Computed values

Crystal	Space group	Case	experiment	Method	Result
Pd6MoSi6	P6/mmm	-	-	PET-OMat-S (machine-learned potential)	frequency of the lowest Γ-point optical mode (negative values denote imaginary frequencies) -106.3 1/cm
ordered Zn0.25Cd0.75S	P-43m, #215	-	-	TASK	calculated energy band gap 2.81 eV
GaTeI	Pnnm, #58	-	-	r2SCAN+D4	atomic volume 35.5 Å^3/atom
BrCl	Cmcm, #63	-	-	r2SCAN+rVV10	formation enthalpy -0.13 eV/atom
rocksalt ZrC	Fm-3m, #225	uniaxial strain ∥ [110]: +3%, transverse dimensions constant	-	MACE-MPA-0 (machine-learned potential)	E_strain 17.51 meV per atom; σ_uniaxial (tensile > 0) 13.33 GPa
TmNi3Ga2	P6/mmm, #191	-	-	DFT (PBE)	atomic volume 14.8 Å^3/atom
Li2TmZn4	P63/mmc, #194	-	-	DFT (r2SCAN)	formation enthalpy -0.27 eV/atom
NiCuAl	P3m1, #156	-	-	DFT (PBEsol)	density of states N(E) averaged over approximately E_F ± 0.2 eV 0.532 states/eV per atom; ⟨v_F⟩ 4.927 10⁵ m/s; G_H 58.52 GPa; polycrystalline Young's modulus (Hill) 155.4 GPa; elastic stiffness c11 230.3 GPa; elastic stiffness c12 107.0 GPa
B2 ScPt	Pm-3m, #221	-	-	DFT (r2SCAN)	calculated density 11.25 g/cm3; E_coh per atom 6.16 eV/atom; electronic DOS g(E_F) 0.54 per eV per atom
rock-salt SrSe	Fm-3m	-2.4% uniaxial strain along [110]	-	DFT (LDA)	hole effective mass m_h* harmonically averaged over directions 0.378 m_0; E_strain 3.708 meV per atom; σ_uniaxial (tensile > 0) -1.707 GPa
Sr3SnTe4	Pm-3m	-	-	DFT (r2SCAN)	hole effective mass m_h* harmonically averaged over directions 0.101 m_0
CaIrGe2	Cmcm	-	-	DFT (r2SCAN)	magnetization M 0.00 μB/atom
AgReO4	I41/a	-	formation enthalpy -736.38 kJ/mol, or -1.272 eV/atom	DFT (PBE)	formation enthalpy -1.29 eV/atom
KBa2CuO3	P4/mmm, #123	spin-paired calculation	-	DFT (r2SCAN)	calculated density 4.97 g/cm3
NBrO3	Cm, #8	-	-	r2SCAN+D4	calculated density 2.80 g/cm3; decomposition energy (negative if stable) 70 meV per atom
RbLuZnF6	F-43m, #216	-	-	DFT (r2SCAN)	ε_∞ 2.16; lowest zone-center optical phonon frequency 80 1/cm; maximum zone-center phonon frequency with LO-TO splitting 567 1/cm